Computed values

Formula & Functional & Remark & Work of separation [J/m^2] \\
\hline
TiC(100)/monoclinic HfZrO$_4$(001) [ferroelectric hafnia (100)] & r²SCAN+rVV10 & this method failed a lab check: work of separation & 2.05 \\